Computed values

1. LuZr2TaPbC3 (P63mc): r²SCAN unit cell volume (Z = 2) 249.3 Å³
2. Ta3W2NiSi3 (Amm2): GGA-PBE conventional cell volume (Z = 2) 269.1 Å³, volume per atom 14.95 Å³
3. Sn3GeTe4 (R3m): PET-OMat-S (machine-learned potential) unit-cell volume (hexagonal axes) 778.8 Å³, number of formula units Z 3, volume per atom 32.45 Å³
4. Rb2PtS2 (Immm): WC cell volume V (10 atoms) 257.0 Å³
5. LaCoPoO6 (P312): Hartree-Fock unit cell volume (Z = 1) 123.3 Å³, volume per atom 13.70 Å³
6. Ti4Mn (I4/m): r²SCAN unit cell volume (Z = 2) 155.9 Å³
7. Ga5Al3GeO14 (P1): GGA-PBEsol volume of the conventional unit cell (Z = 1) 215.5 Å³, volume per atom 9.370 Å³
8. Rb3Ag2F6 (I4/mmm): r²SCAN unit cell volume (22 atoms) 420.9 Å³, volume per atom 19.13 Å³
9. cubic arsenic(III) oxide: r2SCAN+D3(BJ) (remark: doubtful: two programs disagree under rev-vdW-DF2) unit-cell volume (80 atoms) 1298 Å³, volume per atom 16.23 Å³
10. Li5HgTl (R3m): r²SCAN unit cell volume (hexagonal axes) 375.1 Å³, number of atoms in the cell 21, volume per atom 17.86 Å³
11. La10OSe14 (I41/acd): r2SCAN+D3 cell volume V 5328 Å³, number of formula units Z 8, volume per atom 26.64 Å³
12. K2SiP2 (Ibam): r2SCAN+rVV10 unit cell volume 532.8 Å³, number of formula units Z 4